Simulation summary

With LDA, we obtain for a nanosheet of trigonal HgB2C8N8 in P-3m1, #164 (layer count 2) a calculated energy band gap of 4.38 eV.

With HSE, we obtain for orthorhombic Cs2CrBrCl5 in Fmm2, #42 a calculated energy band gap of 0.26 eV.

With HSE, we obtain for tetragonal LaRhBi2 in I4/mmm, #139 a calculated energy band gap of 0.00 eV.

With HSE, we obtain for monoclinic LiB3N in P21/c, #14 a calculated energy band gap of 1.45 eV.

Calculations on rhombohedral Cs3K3Sb2 in R-3m, #166 with SG4 yield a calculated energy band gap of 0.00 eV.

With HSE, we obtain for trigonal Li2Sr4Ca7Si4S14 in P-3m1, #164 a calculated energy band gap of 1.43 eV.

With HSE, we obtain for orthorhombic Y2HfS5 in Pnma, #62 a calculated energy band gap of 2.03 eV.

With HSE, we obtain for Na2Mg2WO6 in C2/m a calculated energy band gap of 4.79 eV.

With G0W0 from r²SCAN, we obtain for ferroelectric Sn2P2S6 (r2SCAN-optimized structure) a calculated energy band gap of 3.26 eV.

Calculations on Zr2ZnAl in Cmmm with HSE yield a calculated energy band gap of 0.00 eV.

With r²SCAN, we obtain for monoclinic VMo2NbSe8 in P2/m, #10 a calculated energy band gap of 0.00 eV.

Calculations on orthorhombic Ca2InAlS5 in Cmc21, #36 with HSE yield a calculated energy band gap of 3.06 eV.

Calculations on Sr2Au3GaSn4 in P-4m2 with r²SCAN yield a calculated energy band gap of 0.00 eV.

With GW (G0W0 from HSE06), we obtain for trigonal Ga7AlS8 in P3m1, #156 a calculated energy band gap of 2.59 eV.

With r²SCAN, we obtain for Ce3VO6 in R-3 a calculated energy band gap of 0.00 eV.

Calculations on Mg4Hg2Te5S in P1 with DD-RSH-CAM yield a calculated energy band gap of 2.08 eV.